r2SCAN+rVV10 run on As2 Ba2 Bi1 in Immm finished: E_hull = 27 meV/atom, atomization energy per atom = 3.69 eV per atom, electronic DOS g(E_F) = 0.36 per eV per atom, Sommerfeld constant without mass enhancement = 4.25 mJ/(mol K²), density ρ = 6.69 g/cc, formation enthalpy with spin-orbit coupling = -1.073 eV per atom
DFT (r2SCAN) run on ruthenium tetraboride (RuB4) in Pmmn finished: E_hull = 98 meV/atom, atomization energy per atom = 6.30 eV per atom, electronic DOS g(E_F) = 0.05 per eV per atom, Sommerfeld constant without mass enhancement = 0.65 mJ/(mol K²), density ρ = 5.94 g/cc
DFT (r2SCAN) run on Rh5PdAl6 in Immm finished: E_hull = 32 meV/atom, atomization energy per atom = 5.50 eV per atom, electronic DOS g(E_F) = 0.46 per eV per atom, Sommerfeld constant without mass enhancement = 13.1 mJ/(mol K²), density ρ = 8.09 g/cc
DFT (r2SCAN) run on Ni7 Ta3 in P-1 finished: E_hull = 21 meV/atom, atomization energy per atom = 5.95 eV per atom, electronic DOS g(E_F) = 0.63 per eV per atom, Sommerfeld constant without mass enhancement = 14.8 mJ/(mol K²), density ρ = 12.72 g/cc, formation enthalpy with spin-orbit coupling = -0.314 eV per atom
DFT (r2SCAN) run on Ir1 La2 Si1 in P21/m finished: E_hull = 61 meV/atom, atomization energy per atom = 5.75 eV per atom, electronic DOS g(E_F) = 0.79 per eV per atom, Sommerfeld constant without mass enhancement = 7.48 mJ/(mol K²), density ρ = 8.14 g/cc, formation enthalpy with spin-orbit coupling = -0.825 eV per atom
DFT (r2SCAN) run on In1 La2 Ni9 in Cmmm finished: E_hull = 26 meV/atom, atomization energy per atom = 4.59 eV per atom, electronic DOS g(E_F) = 0.73 per eV per atom, Sommerfeld constant without mass enhancement = 20.8 mJ/(mol K²), density ρ = 8.55 g/cc
DFT (r2SCAN) run on Hf1 Sb1 in P63/mmc finished: E_hull = 31 meV/atom, atomization energy per atom = 5.05 eV per atom, electronic DOS g(E_F) = 0.52 per eV per atom, Sommerfeld constant without mass enhancement = 2.46 mJ/(mol K²), density ρ = 10.04 g/cc, formation enthalpy with spin-orbit coupling = -0.597 eV per atom
DFT (r2SCAN) run on Nb5 Pt1 in Cmmm finished: E_hull = 62 meV/atom, atomization energy per atom = 6.58 eV per atom, electronic DOS g(E_F) = 0.74 per eV per atom, Sommerfeld constant without mass enhancement = 10.44 mJ/(mol K²), density ρ = 10.49 g/cc, formation enthalpy with spin-orbit coupling = -0.272 eV per atom
DFT (r2SCAN) run on In1 Ir4 Sb12 in Im-3 finished: E_hull = 55 meV/atom, atomization energy per atom = 3.95 eV per atom, electronic DOS g(E_F) = 0.35 per eV per atom, Sommerfeld constant without mass enhancement = 13.9 mJ/(mol K²), density ρ = 9.44 g/cc, formation enthalpy with spin-orbit coupling = -0.325 eV per atom
DFT (r2SCAN) run on In2 N1 O1 Zr6 in I4/mmm finished: E_hull = 101 meV/atom, atomization energy per atom = 5.77 eV per atom, electronic DOS g(E_F) = 0.84 per eV per atom, Sommerfeld constant without mass enhancement = 19.7 mJ/(mol K²), density ρ = 7.30 g/cc
DFT (r2SCAN) run on Mg1 Pt1 Sc1 in Pnma finished: E_hull = 0.0 meV/atom, atomization energy per atom = 4.76 eV per atom, electronic DOS g(E_F) = 0.48 per eV per atom, Sommerfeld constant without mass enhancement = 3.36 mJ/(mol K²), density ρ = 7.73 g/cc, formation enthalpy with spin-orbit coupling = -0.939 eV per atom
DFT (r2SCAN) run on Zr2MnAl3 in R-3m finished: E_hull = 9 meV/atom, atomization energy per atom = 4.77 eV per atom, electronic DOS g(E_F) = 0.72 per eV per atom, Sommerfeld constant without mass enhancement = 10.14 mJ/(mol K²), density ρ = 5.03 g/cc
DFT (r2SCAN) run on Ac1 Al2 Sc1 Zn2 in P-3m1 finished: E_hull = 0.0 meV/atom, atomization energy per atom = 3.42 eV per atom, electronic DOS g(E_F) = 0.49 per eV per atom, Sommerfeld constant without mass enhancement = 6.90 mJ/(mol K²), density ρ = 5.78 g/cc, formation enthalpy with spin-orbit coupling = -0.471 eV per atom
DFT (r2SCAN) run on Ba1 Mg2 Pd1 Zn1 in P4/mmm finished: E_hull = 85 meV/atom, atomization energy per atom = 2.52 eV per atom, electronic DOS g(E_F) = 0.52 per eV per atom, Sommerfeld constant without mass enhancement = 6.15 mJ/(mol K²), density ρ = 4.58 g/cc
DFT (r2SCAN) run on TaCrAlC in P63mc finished: E_hull = 150 meV/atom, atomization energy per atom = 5.97 eV per atom, electronic DOS g(E_F) = 0.34 per eV per atom, Sommerfeld constant without mass enhancement = 3.20 mJ/(mol K²), density ρ = 8.58 g/cc, formation enthalpy with spin-orbit coupling = -0.312 eV per atom
r2SCAN+rVV10 run on Cs1 Eu1 S2 in P63/mmc finished: E_hull = 28 meV/atom, atomization energy per atom = 4.19 eV per atom, electronic DOS g(E_F) = 0.66 per eV per atom, Sommerfeld constant without mass enhancement = 6.24 mJ/(mol K²), density ρ = 4.79 g/cc
DFT (r2SCAN) run on Ni1 Pd1 Sn1 Y1 in F-43m finished: E_hull = 110 meV/atom, atomization energy per atom = 4.67 eV per atom, electronic DOS g(E_F) = 0.56 per eV per atom, Sommerfeld constant without mass enhancement = 5.32 mJ/(mol K²), density ρ = 8.56 g/cc, formation enthalpy with spin-orbit coupling = -0.630 eV per atom
r2SCAN+rVV10 run on tin sesquiselenide (Sn2Se3) in P-3m1 finished: E_hull = 24 meV/atom, atomization energy per atom = 3.44 eV per atom, electronic DOS g(E_F) = 0.32 per eV per atom, Sommerfeld constant without mass enhancement = 3.80 mJ/(mol K²), density ρ = 6.03 g/cc, formation enthalpy with spin-orbit coupling = -0.427 eV per atom
r2SCAN+rVV10 run on Ca1 La4 S5 in I4/m finished: E_hull = 30 meV/atom, atomization energy per atom = 5.89 eV per atom, electronic DOS g(E_F) = 0.44 per eV per atom, Sommerfeld constant without mass enhancement = 10.3 mJ/(mol K²), density ρ = 5.06 g/cc
DFT (r2SCAN) run on Y3RuRh2 in P4/mmm finished: E_hull = 0.0 meV/atom, atomization energy per atom = 5.63 eV per atom, electronic DOS g(E_F) = 0.38 per eV per atom, Sommerfeld constant without mass enhancement = 5.34 mJ/(mol K²), density ρ = 8.03 g/cc
DFT (r2SCAN) run on Ge2 Sb1 Sc5 in I4/mcm finished: E_hull = 51 meV/atom, atomization energy per atom = 4.70 eV per atom, electronic DOS g(E_F) = 0.67 per eV per atom, Sommerfeld constant without mass enhancement = 12.56 mJ/(mol K²), density ρ = 4.81 g/cc, formation enthalpy with spin-orbit coupling = -0.890 eV per atom
r2SCAN+rVV10 run on Co2 Ta1 Te3 in P21/m finished: E_hull = 62 meV/atom, atomization energy per atom = 4.55 eV per atom, electronic DOS g(E_F) = 0.25 per eV per atom, Sommerfeld constant without mass enhancement = 3.54 mJ/(mol K²), density ρ = 8.24 g/cc, formation enthalpy with spin-orbit coupling = -0.238 eV per atom
DFT (r2SCAN) run on Sc5Ni3 in P63/mcm finished: E_hull = 58 meV/atom, atomization energy per atom = 4.57 eV per atom, electronic DOS g(E_F) = 0.94 per eV per atom, Sommerfeld constant without mass enhancement = 17.76 mJ/(mol K²), density ρ = 4.65 g/cc
DFT (r2SCAN) run on Pd2 Sc3 Si3 in Cmcm finished: E_hull = 5 meV/atom, atomization energy per atom = 5.26 eV per atom, electronic DOS g(E_F) = 0.38 per eV per atom, Sommerfeld constant without mass enhancement = 7.20 mJ/(mol K²), density ρ = 5.27 g/cc